| crystal | space group | method | result |
|---|---|---|---|
| WC-type TaC | P-6m2, hexagonal | GGA-PBE | unit-cell volume 23.27 Å³; number of atoms in the cell 2; volume per atom 11.63 Å³ |
| Pb2In7 | P-31m, trigonal | vdW-DF-C09 | cell volume (9 atoms) 246.7 Å³; volume per atom 27.41 Å³ |
| Al3CdSiN5 | P2_1, monoclinic | r2SCAN+rVV10 | cell volume 437.6 Å³; number of atoms in the cell 40 |
| Al4Cu5 | I4/mmm, tetragonal | GGA-PBEsol | unit-cell volume (18 atoms) 233.3 Å³ |
| RuMgP2 | R3m, rhombohedral | GGA-PBEsol | cell volume (hexagonal axes, Z = 3) 242.6 Å³ |
| Lu6TaO12 | R-3 | r²SCAN | unit cell volume (hexagonal axes) 732.0 Å³; number of formula units Z 3; volume per atom 12.84 Å³ |
| ε-InSe | P-6m2, hexagonal | DFT-LDA | unit cell volume (8 atoms) 221.4 Å³ |
| Pd4Zr3As4 | I-42m, tetragonal | r2SCAN+SOC | volume of the conventional unit cell (22 atoms) 446.0 Å³ |
| Nb2W2Ge3Si5 | P4mm, tetragonal | optB88-vdW | cell volume V 182.4 Å³; number of atoms in the cell 12 |
| Al15AgNi2Ti3 | Cm, monoclinic | r²SCAN | cell volume V 652.7 Å³; number of formula units Z 2; volume per atom 15.54 Å³ |
| GeI3 | R-3, rhombohedral | MACE-MPA-0+D3(BJ) (machine-learned potential) | unit cell volume (hexagonal axes, 24 atoms) 988.7 Å³ |
| spinel Ga2CdO4 | Fd-3m, cubic | DFT-LDA | cell volume V 625.2 Å³; number of formula units Z 8 |
| 3R-MoS2 | R3m, rhombohedral | r2SCAN+rVV10 | volume of the unit cell (hexagonal axes) 162.2 Å³; number of formula units Z 3; volume per atom 18.02 Å³ |
| AlGa2ScO6 | R-3, rhombohedral | MACE-MPA-0 (machine-learned potential) | cell volume (hexagonal axes) 315.9 Å³; number of formula units Z 3 |
| MoRh2Al | P4/mmm | r²SCAN | volume of the conventional unit cell 55.50 Å³; number of atoms in the cell 4 |
| Mo2SrSi2C | P4/mmm, tetragonal | LAK | volume of the conventional unit cell 101.4 Å³; number of atoms in the cell 6; volume per atom 16.89 Å³ |
| Cu3Te2Se | Imm2 | r2SCAN+rVV10 | unit cell volume 273.5 Å³; number of atoms in the cell 12 |
| trigonal Se | P3_221, trigonal | DFT-LDA | unit cell volume 69.05 Å³; number of atoms in the cell 3 |
| Al2In | Immm, orthorhombic | GGA-PBE | unit-cell volume 122.9 Å³; number of formula units Z 2 |
| FeCoAg2O4 | R-3m, rhombohedral | r2SCAN+U | unit cell volume (hexagonal axes) 279.6 Å³; number of atoms in the cell 24 |
| CdMnSc2C | P4/mmm, tetragonal | r²SCAN | cell volume V 83.88 Å³; number of formula units Z 1 |
| BiLaSb4 | P2_1/m, monoclinic | r²SCAN | unit-cell volume 392.4 Å³; number of atoms in the cell 12 |
| Pt5Hf2Sc2Np | Cmcm, orthorhombic | r²SCAN | unit cell volume 775.2 Å³; number of formula units Z 4 |
| CaCu5-type Cu5Sr | - | r²SCAN | unit cell volume 94.47 Å³; number of formula units Z 1 |
| fcc Ca | - | PET-OMat-S (machine-learned potential) | unit cell volume 168.2 Å³; number of atoms in the cell 4; volume per atom 42.06 Å³ |
| YCaF5 | P4/mmm, tetragonal | r²SCAN | cell volume 85.47 Å³; number of atoms in the cell 7 |
| Al5CuMoW | P4/mmm, tetragonal | MACE-MPA-0 (machine-learned potential) | unit cell volume (8 atoms) 114.3 Å³ |
| Na3ScCl6 | P1 | r2SCAN+rVV10 | unit cell volume (Z = 4) 978.8 Å³ |
| PbAu2Cl8 | I422 | r2SCAN+rVV10 | volume of the unit cell 581.9 Å³; number of formula units Z 2 |
| triclinic CaGe2O5 | - | r²SCAN | unit-cell volume (16 atoms) 181.8 Å³ |
| NiTiC2 | P4/nmm, tetragonal | GGA-PBEsol | unit cell volume 73.10 Å³; number of formula units Z 2; volume per atom 9.137 Å³ |
| WCoP | P-62m | r²SCAN | unit cell volume (Z = 3) 108.0 Å³ |